Task: estimate the r2SCAN+rVV10 result for Er2 Hg1 S4 (space group Fd3̄m).
Answer: cell volume V 1378 Å³ and number of atoms in the cell 56

Q: What does r2SCAN+rVV10 give for Mg1 Rb2 Se4 Si1 (space group I4̄2m)?
A: The cell volume is 447.5 Å³ and the number of atoms in the cell is 16.

Task: estimate the r2SCAN result for Nb1 Ta2 W3 (space group Cmmm).
Answer: conventional cell volume 402.9 Å³ and number of atoms in the cell 24

Task: estimate the r2SCAN result for As1 B2 Sb1 (space group R3m).
Answer: volume of the unit cell (hexagonal axes, Z = 3) 191.4 Å³

Task: estimate the r2SCAN result for Bi2 Ca1 Mn2 (space group P2₁/m).
Answer: volume of the unit cell (10 atoms) 264.9 Å³

Task: estimate the r2SCAN result for Ba2 Ge3 Pd1 (space group P6/mmm).
Answer: cell volume (12 atoms) 326.3 Å³

Q: What does r2SCAN+rVV10 give for Nd6 Os1 Te2 (space group P6̄2m)?
A: The volume of the unit cell (Z = 1) is 259.7 Å³.

Task: estimate the r2SCAN result for Sn3GeTe4 (space group Fmmm).
Answer: volume of the conventional unit cell (32 atoms) 988.4 Å³